DFT results

Compound, Space group, Functional, Result
BaPt₂Zn₉, I4₁/amd, DFT (r2SCAN), worst-axis ρ0λ 20.3 ×10⁻¹⁶ Ω m²
Ba₂Ag₅Ge₃, P-4m2, DFT (r2SCAN), worst-axis ρ0λ 91.8 ×10⁻¹⁶ Ω m²
ReCoB, Pnma, DFT (r2SCAN), worst-axis ρ0λ 23.6 ×10⁻¹⁶ Ω m²
ZrCo₄Ge₆, I-42m, DFT (r2SCAN), worst-axis ρ0λ 29.5 ×10⁻¹⁶ Ω m²; spin polarization P of the electric current 19 %
VFe₆Al₅, C2/m, DFT (r2SCAN), worst-axis ρ0λ 56.1 ×10⁻¹⁶ Ω m²
Sc3Mg2Ru, P4/mmm, DFT (r2SCAN), worst-axis ρ0λ 27.2 ×10⁻¹⁶ Ω m²
In2Ga6Sn, P-3m1, DFT (r2SCAN), worst-axis ρ0λ 14.3 ×10⁻¹⁶ Ω m²
HfZrTiNi₃PdAs₄, Pm, DFT (r2SCAN), worst-axis ρ0λ 203 ×10⁻¹⁶ Ω m²
Sc₁₃Hf₃, Amm2, DFT (r2SCAN), worst-axis ρ0λ 43.4 ×10⁻¹⁶ Ω m²; spin polarization P of the electric current 60 %
Pd₂Pt₅Ga, Pbam, DFT (r2SCAN), worst-axis ρ0λ 15.1 ×10⁻¹⁶ Ω m²
Ba₂SnGe₂, Cmmm, DFT (r2SCAN), worst-axis ρ0λ 35.6 ×10⁻¹⁶ Ω m²
HfNiRhCu, Pmmm, DFT (r2SCAN), worst-axis ρ0λ 41.2 ×10⁻¹⁶ Ω m²
Pd₂GaSb, P2₁/c, DFT (r2SCAN), worst-axis ρ0λ 30.6 ×10⁻¹⁶ Ω m²
NiCu₁₂Au₃, P4/mmm, DFT (r2SCAN), worst-axis ρ0λ 12.6 ×10⁻¹⁶ Ω m²
Sc₅Pd₃, P6₃/mcm, DFT (r2SCAN), worst-axis ρ0λ 22.9 ×10⁻¹⁶ Ω m²
RhPdBi₆, C2/m, r2SCAN+rVV10, worst-axis ρ0λ 36.2 ×10⁻¹⁶ Ω m²
Zr5Si2Bi, I4/mcm, DFT (r2SCAN), worst-axis ρ0λ 25.4 ×10⁻¹⁶ Ω m²
HfTi2AlN, Cmcm, DFT (r2SCAN), worst-axis ρ0λ 50.3 ×10⁻¹⁶ Ω m²
ordered Cu₄Se₁.₅S₁.₅, R-3m, DFT (r2SCAN), worst-axis ρ0λ 45.6 ×10⁻¹⁶ Ω m²
Y₃RhIr₂Zn₂In, Amm2, DFT (r2SCAN), worst-axis ρ0λ 22.2 ×10⁻¹⁶ Ω m²
YNi₃Cu₉, C2/m, DFT (r2SCAN), worst-axis ρ0λ 13.6 ×10⁻¹⁶ Ω m²
ZrAuSn₂, P4/nmm, DFT (r2SCAN), worst-axis ρ0λ 21.4 ×10⁻¹⁶ Ω m²
YMoON₂, P1, DFT (r2SCAN), worst-axis ρ0λ 57.4 ×10⁻¹⁶ Ω m²
ScMgPd₄In₂, R-3m, DFT (r2SCAN), worst-axis ρ0λ 18.9 ×10⁻¹⁶ Ω m²
LaSb₃, C2/m, r2SCAN+rVV10, worst-axis ρ0λ 103 ×10⁻¹⁶ Ω m²
SrLa₅Zn₄, P4/mmm, DFT (r2SCAN), worst-axis ρ0λ 265 ×10⁻¹⁶ Ω m²; spin polarization P of the electric current 0.0 %
TmZnSn₂, P4/nmm, DFT (r2SCAN), worst-axis ρ0λ 21.6 ×10⁻¹⁶ Ω m²
Ca₂Ir, I4/mcm, DFT (r2SCAN), worst-axis ρ0λ 21.4 ×10⁻¹⁶ Ω m²
CeHf3N4, R-3m, DFT (r2SCAN), worst-axis ρ0λ 13.1 ×10⁻¹⁶ Ω m²
ZrTaIr₆, P4/mmm, DFT (r2SCAN), worst-axis ρ0λ 11.9 ×10⁻¹⁶ Ω m²
Sr₂Mg₁₂Ga₇, P-3, DFT (r2SCAN), worst-axis ρ0λ 29.1 ×10⁻¹⁶ Ω m²
Y₄IrSe₂S, Imma, DFT (r2SCAN), worst-axis ρ0λ 24.8 ×10⁻¹⁶ Ω m²